With r2SCAN+D4, we obtain for Ti2AlC MAX phase (space group P63/mmc, #194) a unit cell volume (8 atoms) of 110.1 Å³.
With DFT (r2SCAN), we obtain for VMo6 (space group R-3m, #166) a cell volume V (hexagonal axes) of 320.8 Å³ and a number of atoms in the cell of 21.
Calculations on delafossite CuYO2 (space group R-3m, #166) with PET-OMAD-S+D3(BJ) (machine-learned potential) yield a cell volume (hexagonal axes, Z = 3) of 177.0 Å³.
With PET-OMat-S+D3(BJ) (machine-learned potential), we obtain for ordered Cd0.5Zn0.5O (space group P3m1, #156) a volume of the unit cell (8 atoms) of 114.3 Å³ and a volume per atom of 14.28 Å³.
Calculations on Sr2CaO3 (space group P-3m1, #164) with DFT-PBEsol yield a unit cell volume of 94.12 Å³, a number of formula units Z of 1 and a volume per atom of 15.69 Å³.
With SevenNet-l3i5 (machine-learned potential), we obtain for CoCuIn (space group P3m1, #156) a volume of the conventional unit cell of 87.73 Å³, a number of atoms in the cell of 6 and a volume per atom of 14.62 Å³.
With DFT (r2SCAN), we obtain for AcSnGe (space group I41md) a cell volume V of 356.5 Å³ and a number of atoms in the cell of 12.
With DFT-PBEsol, we obtain for HfCoNiGa (space group Imm2, #44) a volume of the conventional unit cell (8 atoms) of 106.7 Å³.
With SCAN+rVV10, we obtain for La2Hf2O7 pyrochlore a volume of the unit cell of 1225 Å³ and a number of formula units Z of 8.
Calculations on Cs4Na2BiP (space group P-6m2, #187) with r2SCAN+rVV10 yield a volume of the unit cell of 332.7 Å³ and a number of atoms in the cell of 8.
Calculations on YPtTiTe5 (space group P3) with r2SCAN+rVV10 yield a volume of the conventional unit cell (64 atoms) of 1824 Å³ and a volume per atom of 28.50 Å³.
Calculations on LaMgGa (space group P-62m, #189) with DFT (r2SCAN) yield a conventional cell volume of 230.2 Å³ and a number of formula units Z of 3.